Simulation summary

When niobium nitride (100) [Fm-3m] on top of praseodymium oxyiodide (001) [P4/nmm] is calculated with r2SCAN+rVV10 with HSE06 band edges (remark: this method failed a lab check: a barrier's change between two metals on one substrate; 4f levels left out), the electron barrier height is 0.686 eV and the hole barrier height is 3.63 eV.
When NbS<sub>4</sub> (C2/c) (temperature: 300 K) is calculated with r2SCAN+rVV10, the median phonon MFP for thermal transport is 39 nm, the median speed of heat-carrying phonons is 3.2 km s⁻¹ and the median heat-carrier lifetime is 12 ps.
We ran r2SCAN meta-GGA on Nb<sub>6</sub>O<sub>16</sub>Sr (Amm2) and found that its atomic volume is 12.9 Å³/atom.
When NiAs-type IrSb is calculated with PBEsol+SOC, the maximum phonon energy is 26 meV.
When Mo<sub>3</sub>Se<sub>8</sub>V (P-6m2) is calculated with r2SCAN+SOC, the V orbital moment for magnetization along the c axis is -0.008 μ_B.
When C4H12P10S8 (P-1) is calculated with HSE06+D3(BJ), the calculated E<sub>g</sub> is 0.88 eV.
We ran r2SCAN+U+rVV10 on sodium cobalt bromide (Na4CoBr6) (Cc) and found that its EFG V<sub>zz</sub> (Co) is -0.94 ×10²¹ V/m², its Co quadrupolar asymmetry parameter η<sub>Q</sub> is 0.34, its Co quadrupolar coupling magnitude is 9.52 MHz and its frequency of the uppermost Co NQR line is 2.02 MHz.
When Cu2CrGeSe4 (I-42m) is calculated with PET-OMat-S (machine-learned potential), the elastic constant C<sub>44</sub> is 21.95 GPa, the Voigt-Reuss-Hill Poisson ratio ν<sub>VRH</sub> is 0.373, the v<sub>L</sub> (polycrystal) is 3.909 km s⁻¹, the isotropic aggregate V<sub>S</sub> is 1.758 km s⁻¹ and the Θ<sub>D</sub> (elastic) is 208.6 K.